Calculated properties

formula  space group  method  remark  result
Mo₆CoIr  Pm-3  DFT (LDA)  another spin order may be lower  magnetic moment per formula unit 1.60 μB
HfRe₂O₉  P-4m2  DFT-r2SCAN  -  total magnetic moment 0.00 μB/formula unit
Cr₅Rh₆Ga  Immm  DFT-r2SCAN  -  total magnetic moment per formula unit 0.00 μB
KNO2  Cm  rev-vdW-DF2  -  total spin moment 0.00 μB per formula unit
NaAuS₂  P4/mbm  DFT-r2SCAN  -  total spin moment per formula unit 0.00 μB
InIrS₃  Pna2₁  DFT-r2SCAN  -  magnetic moment 0.00 μB/formula unit
CoNi4  R-3m  DFT-PBEsol  -  net moment 4.16 μB per formula unit
La2SnO5  Pnma  DFT-HSE06  -  magnetic moment 0.00 μB/formula unit